DFT results

Calculations on K3WO(SH)S3 in Pmn21 with r²SCAN+rVV10 and r²SCAN yield an electron polaron coupling constant α of 4.91, an electron polaron binding energy of 132 meV and an effective LO phonon energy ħω_LO of 25 meV.

With r2SCAN, we obtain for Ir<sub>4</sub>Er<sub>3</sub>Ge<sub>13</sub> in Pm-3n a partial DOS of Er 5d states at E<sub>F</sub> per eV and Er atom of 0.32, a partial DOS of Ir 5d states at E<sub>F</sub> per eV and Ir atom of 0.23, a partial DOS of Ge 4s states at E<sub>F</sub> per eV and Ge atom of 0.046 and a partial DOS of Ge 4p states at E<sub>F</sub> per eV and Ge atom of 0.29.